Cs2AgCaBr5 (Cmc21) by r2SCAN+rVV10 shifted to the HSE06 gap -> n∞ 1.76, electronic part of the relative permittivity (εel) 3.09, index of refraction at 589 nm 1.79, optical birefringence (λ → ∞) 0.019, double refraction for 589 nm light 0.023, Abbe number (νd) 33
Sr2PbUS6 (R3) by r2SCAN+rVV10 shifted to the HSE06 gap -> n∞ 2.64, electronic part of the relative permittivity (εel) 6.97, index of refraction at 589 nm 3.30, optical birefringence (λ → ∞) 0.001, double refraction for 589 nm light 0.007, photon energy at which the direct absorption coefficient reaches 1 μm⁻¹ 1.99 eV
Na3YSc2Se6 (C2/m) by r2SCAN shifted to the HSE06 gap -> n∞ 2.43, electronic part of the relative permittivity (εel) 5.88, index of refraction at 589 nm 2.62, optical birefringence (λ → ∞) 0.168, double refraction for 589 nm light 0.249, photon energy at which the direct absorption coefficient reaches 1 μm⁻¹ 3.11 eV
Co2(TeO3)Cl2 (P21/m) by r2SCAN+U+rVV10 shifted to the HSE06 gap -> n∞ 2.00, electronic part of the relative permittivity (εel) 4.00, index of refraction at 589 nm 2.05, optical birefringence (λ → ∞) 0.131, double refraction for 589 nm light 0.148, Abbe number (νd) 27
MnHf4(PO4)6 (R-3) by r2SCAN+U shifted to the HSE06 gap -> n∞ 1.66, electronic part of the relative permittivity (εel) 2.75, index of refraction at 589 nm 1.67, optical birefringence (λ → ∞) 0.009, double refraction for 589 nm light 0.009, Abbe number (νd) 58
C13H11Cl2N2Sb (P21/m) by r2SCAN+rVV10 shifted to the HSE06 gap -> n∞ 1.97, electronic part of the relative permittivity (εel) 3.87, index of refraction at 589 nm 2.07, optical birefringence (λ → ∞) 0.551, double refraction for 589 nm light 0.663, Abbe number (νd) 11
TlAgZnF6 (P-31c) by r2SCAN shifted to the HSE06 gap -> n∞ 1.65, electronic part of the relative permittivity (εel) 2.72, index of refraction at 589 nm 1.71, optical birefringence (λ → ∞) 0.038, double refraction for 589 nm light 0.038, photon energy at which the direct absorption coefficient reaches 1 μm⁻¹ 2.61 eV
Cs2KScAs2 (Ibam) by r2SCAN+rVV10 shifted to the HSE06 gap -> n∞ 2.42, electronic part of the relative permittivity (εel) 5.85, index of refraction at 589 nm 2.83, optical birefringence (λ → ∞) 0.173, double refraction for 589 nm light 0.362, photon energy at which the direct absorption coefficient reaches 1 μm⁻¹ 1.89 eV
K4Y3PuSe8 (R-3m) by r2SCAN+rVV10 shifted to the HSE06 gap -> n∞ 2.20, electronic part of the relative permittivity (εel) 4.83, index of refraction at 589 nm 2.31, optical birefringence (λ → ∞) 0.136, double refraction for 589 nm light 0.195, photon energy at which the direct absorption coefficient reaches 1 μm⁻¹ 2.53 eV
Na2AgF6 (P21/c) by r2SCAN shifted to the HSE06 gap -> n∞ 1.73, electronic part of the relative permittivity (εel) 2.98, index of refraction at 589 nm 1.82, optical birefringence (λ → ∞) 0.076, double refraction for 589 nm light 0.102, photon energy at which the direct absorption coefficient reaches 1 μm⁻¹ 2.67 eV
CaAgCoF6 (Cc) by r2SCAN+U shifted to the HSE06 gap -> n∞ 1.74, electronic part of the relative permittivity (εel) 3.01, index of refraction at 589 nm 2.23, optical birefringence (λ → ∞) 0.056, double refraction for 589 nm light 0.327, photon energy at which the direct absorption coefficient reaches 1 μm⁻¹ 2.18 eV
Li2HfI6 (R-3) by r2SCAN+rVV10 shifted to the HSE06 gap -> n∞ 2.21, electronic part of the relative permittivity (εel) 4.86, index of refraction at 589 nm 2.35, optical birefringence (λ → ∞) 0.012, double refraction for 589 nm light 0.009, Abbe number (νd) 9.5
CsTi2Br7 (P21/m) by r2SCAN+U+rVV10 shifted to the HSE06 gap -> n∞ 1.98, electronic part of the relative permittivity (εel) 3.91, index of refraction at 589 nm 2.06, optical birefringence (λ → ∞) 0.111, double refraction for 589 nm light 0.145, photon energy at which the direct absorption coefficient reaches 1 μm⁻¹ 2.72 eV
K2NiH6 (Fm-3m) by r2SCAN shifted to the HSE06 gap -> n∞ 1.70, electronic part of the relative permittivity (εel) 2.90, index of refraction at 589 nm 1.75, Abbe number (νd) 22, photon energy at which the direct absorption coefficient reaches 1 μm⁻¹ 4.89 eV, computed absorption onset relative to the band gap 0.26 eV
C9H7NO4Zn (C2/c) by r2SCAN+rVV10 shifted to the HSE06 gap -> n∞ 1.80, electronic part of the relative permittivity (εel) 3.24, index of refraction at 589 nm 1.84, optical birefringence (λ → ∞) 0.274, double refraction for 589 nm light 0.310, Abbe number (νd) 26
LiBiTi2O6 (R3) by r2SCAN shifted to the HSE06 gap -> n∞ 2.36, electronic part of the relative permittivity (εel) 5.57, index of refraction at 589 nm 2.46, optical birefringence (λ → ∞) 0.144, double refraction for 589 nm light 0.166, Abbe number (νd) 18
Ba4Np3S10 (I4/mmm) by r2SCAN+rVV10 shifted to the HSE06 gap -> n∞ 2.42, electronic part of the relative permittivity (εel) 5.85, index of refraction at 589 nm 2.64, optical birefringence (λ → ∞) 0.025, double refraction for 589 nm light 0.023, photon energy at which the direct absorption coefficient reaches 1 μm⁻¹ 2.56 eV
Al2SiO5 (Pnnm) by r2SCAN shifted to the HSE06 gap -> n∞ 1.60, electronic part of the relative permittivity (εel) 2.57, index of refraction at 589 nm 1.61, optical birefringence (λ → ∞) 0.010, double refraction for 589 nm light 0.011, Abbe number (νd) 87 [experimental value: refractive index 1.63 (andalusite, at 589 nm, single value listed), size of the birefringence 0.01 (andalusite, single crystal, average value for the natural mineral)]
Na3CeI4Br2 (C2) by r2SCAN+U shifted to the HSE06 gap -> n∞ 1.73, electronic part of the relative permittivity (εel) 3.00, index of refraction at 589 nm 1.76, optical birefringence (λ → ∞) 0.024, double refraction for 589 nm light 0.027, Abbe number (νd) 36
K4CaU3S12 (Im-3m) by r2SCAN shifted to the HSE06 gap with spin–orbit coupling -> n∞ 3.05, electronic part of the relative permittivity (εel) 9.28, index of refraction at 589 nm 2.53, photon energy at which the direct absorption coefficient reaches 1 μm⁻¹ 0.99 eV, computed absorption onset relative to the band gap 0.04 eV, photon energy at which the direct absorption coefficient reaches 10 μm⁻¹ 1.09 eV
Bi2Ge2O7 (C2/m) by r2SCAN shifted to the HSE06 gap -> n∞ 2.05, electronic part of the relative permittivity (εel) 4.20, index of refraction at 589 nm 2.11, optical birefringence (λ → ∞) 0.097, double refraction for 589 nm light 0.108, Abbe number (νd) 24
Rb(HF)(H2PO4) (Pna21) by r2SCAN shifted to the HSE06 gap -> n∞ 1.47, electronic part of the relative permittivity (εel) 2.17, index of refraction at 589 nm 1.48, optical birefringence (λ → ∞) 0.015, double refraction for 589 nm light 0.016, Abbe number (νd) 93
(NO2)SbF6 (Cmmm) by r2SCAN+rVV10 shifted to the HSE06 gap -> n∞ 1.50, electronic part of the relative permittivity (εel) 2.25, index of refraction at 589 nm 1.51, optical birefringence (λ → ∞) 0.242, double refraction for 589 nm light 0.254, Abbe number (νd) 66
NaCuSc2Cl8 (P-1) by r2SCAN+rVV10 shifted to the HSE06 gap -> n∞ 1.83, electronic part of the relative permittivity (εel) 3.33, index of refraction at 589 nm 1.88, optical birefringence (λ → ∞) 0.138, double refraction for 589 nm light 0.197, photon energy at which the direct absorption coefficient reaches 1 μm⁻¹ 3.10 eV
MgRu2O6 (P42/mnm) by r2SCAN shifted to the HSE06 gap -> n∞ 3.27, electronic part of the relative permittivity (εel) 10.7, index of refraction at 589 nm 3.88, optical birefringence (λ → ∞) 0.319, double refraction for 589 nm light 1.469, photon energy at which the direct absorption coefficient reaches 1 μm⁻¹ 1.50 eV
Rb3Bi2ScS6 (C2/m) by r2SCAN+rVV10 shifted to the HSE06 gap -> n∞ 2.59, electronic part of the relative permittivity (εel) 6.71, index of refraction at 589 nm 2.85, optical birefringence (λ → ∞) 0.279, double refraction for 589 nm light 0.422, photon energy at which the direct absorption coefficient reaches 1 μm⁻¹ 3.11 eV
Ba2LuO3Br (P4/nmm) by r2SCAN shifted to the HSE06 gap -> n∞ 1.90, electronic part of the relative permittivity (εel) 3.62, index of refraction at 589 nm 1.93, optical birefringence (λ → ∞) 0.038, double refraction for 589 nm light 0.041, Abbe number (νd) 42
Na3Li2I3Br2 (I4/mmm) by r2SCAN shifted to the HSE06 gap with spin–orbit coupling -> n∞ 1.79, electronic part of the relative permittivity (εel) 3.22, index of refraction at 589 nm 1.84, optical birefringence (λ → ∞) 0.010, double refraction for 589 nm light 0.010, Abbe number (νd) 26
Ba2SrMoO6 (C2/m) by r2SCAN shifted to the HSE06 gap -> n∞ 2.12, electronic part of the relative permittivity (εel) 4.47, index of refraction at 589 nm 2.19, optical birefringence (λ → ∞) 0.017, double refraction for 589 nm light 0.020, Abbe number (νd) 19
C3H4BrCdN3S (P21/c) by r2SCAN+rVV10 shifted to the HSE06 gap -> n∞ 1.85, electronic part of the relative permittivity (εel) 3.44, index of refraction at 589 nm 1.90, optical birefringence (λ → ∞) 0.164, double refraction for 589 nm light 0.177, Abbe number (νd) 26
YTaON2 (Pnma) by r2SCAN shifted to the HSE06 gap -> n∞ 2.85, electronic part of the relative permittivity (εel) 8.11, index of refraction at 589 nm 3.29, optical birefringence (λ → ∞) 0.580, double refraction for 589 nm light 1.206, photon energy at which the direct absorption coefficient reaches 1 μm⁻¹ 2.13 eV
CsAgVBr6 (C2) by r2SCAN+U+rVV10 shifted to the HSE06 gap -> n∞ 2.09, electronic part of the relative permittivity (εel) 4.35, index of refraction at 589 nm 2.51, optical birefringence (λ → ∞) 0.404, double refraction for 589 nm light 1.729, photon energy at which the direct absorption coefficient reaches 1 μm⁻¹ 1.27 eV